Compound; Space group; Theory; Result
tetragonal Ni₇GaGe₂; I4/mmm; r2SCAN meta-GGA; "energy above hull (E_hull) 90 meV atom⁻¹; cohesive energy E_c 4.51 eV/atom; density of states at the Fermi level 0.41 per eV per atom; unenhanced Sommerfeld coefficient γ 9.6 mJ/(mol K²); theoretical density 8.45 g cm⁻³"
orthorhombic BaCu₅As₃; Cmcm; r2SCAN meta-GGA; "energy above hull (E_hull) 8 meV atom⁻¹; cohesive energy E_c 3.71 eV/atom; density of states at the Fermi level 0.36 per eV per atom; unenhanced Sommerfeld coefficient γ 7.65 mJ/(mol K²); theoretical density 7.29 g cm⁻³"
monoclinic Ag₅GaSn; C2/c; r2SCAN meta-GGA; "energy above hull (E_hull) 38 meV atom⁻¹; cohesive energy E_c 2.89 eV/atom; density of states at the Fermi level 0.27 per eV per atom; unenhanced Sommerfeld coefficient γ 4.55 mJ/(mol K²); theoretical density 9.42 g cm⁻³; ΔE_f with SOC 0.029 eV/atom"
hexagonal SrAg₃Zn; P6₃/mmc; r2SCAN meta-GGA; "energy above hull (E_hull) 84 meV atom⁻¹; cohesive energy E_c 2.52 eV/atom; density of states at the Fermi level 0.38 per eV per atom; unenhanced Sommerfeld coefficient γ 4.50 mJ/(mol K²); theoretical density 7.19 g cm⁻³"